Simulation summary

[r2SCAN+rVV10] monoclinic CuNaSe2 in P21/c, temperature: 300: largest principal value of the r2SCAN BTE lattice thermal conductivity tensor at 300 K = 1.00 W m⁻¹ K⁻¹, κ_L (avg., isotopically pure, 300 K, r2SCAN-BTE) = 0.81 W m⁻¹ K⁻¹, r2SCAN BTE 4ph share of heat-carrying phonon scattering at T = 300 K = 16.7 %, r2SCAN BTE mean free path Λ_50 at 50% thermal conductivity accumulation at 300 K = 21.6 nm, phononic thermal conductivity κ_ph parallel to the crystallographic a axis at 300 K from the BTE at the r2SCAN level = 0.52 W m⁻¹ K⁻¹, phonon thermal conductivity along b at 300 K from r²SCAN Boltzmann transport calculations = 1.00 W m⁻¹ K⁻¹
[r2SCAN+D4] 3R-gallium selenide: largest principal value of the r2SCAN BTE lattice thermal conductivity tensor at 300 K = 26.63 W m⁻¹ K⁻¹
[r2SCAN meta-GGA] orthorhombic Pt3CaO6 in Cmmm, temperature: 300: largest principal value of the r2SCAN BTE lattice thermal conductivity tensor at 300 K = 50.54 W m⁻¹ K⁻¹, κ_L (avg., isotopically pure, 300 K, r2SCAN-BTE) = 43.36 W m⁻¹ K⁻¹, r2SCAN BTE 4ph share of heat-carrying phonon scattering at T = 300 K = 4.4 %, r2SCAN BTE mean free path Λ_50 at 50% thermal conductivity accumulation at 300 K = 165.5 nm, phononic thermal conductivity κ_ph parallel to the crystallographic a axis at 300 K from the BTE at the r2SCAN level = 42.27 W m⁻¹ K⁻¹, phonon thermal conductivity along b at 300 K from r²SCAN Boltzmann transport calculations = 35.47 W m⁻¹ K⁻¹
[r2SCAN meta-GGA] orthorhombic ScCuSrS3 in Cmcm: largest principal value of the r2SCAN BTE lattice thermal conductivity tensor at 300 K = 4.04 W m⁻¹ K⁻¹
[r2SCAN+rVV10] monoclinic In5CuTe8 in C2: largest principal value of the r2SCAN BTE lattice thermal conductivity tensor at 300 K = 2.87 W m⁻¹ K⁻¹
[r2SCAN meta-GGA] rhombohedral Th3N4 (thorium(IV) nitride) in R-3m: largest principal value of the r2SCAN BTE lattice thermal conductivity tensor at 300 K = 5.92 W m⁻¹ K⁻¹
[r2SCAN meta-GGA] monoclinic MgCu7Ge8O24 in P2/m, temperature: 300 (remark: without scattering by spins): largest principal value of the r2SCAN BTE lattice thermal conductivity tensor at 300 K = 5.08 W m⁻¹ K⁻¹, κ_L (avg., isotopically pure, 300 K, r2SCAN-BTE) = 2.60 W m⁻¹ K⁻¹, phononic thermal conductivity κ_ph parallel to the crystallographic a axis at 300 K from the BTE at the r2SCAN level = 1.59 W m⁻¹ K⁻¹, phonon thermal conductivity along b at 300 K from r²SCAN Boltzmann transport calculations = 5.08 W m⁻¹ K⁻¹, r2SCAN BTE lattice thermal conductivity along c at 300 K = 1.04 W m⁻¹ K⁻¹
[r2SCAN meta-GGA] rhombohedral GaInMgO4 in R3m: largest principal value of the r2SCAN BTE lattice thermal conductivity tensor at 300 K = 22.94 W m⁻¹ K⁻¹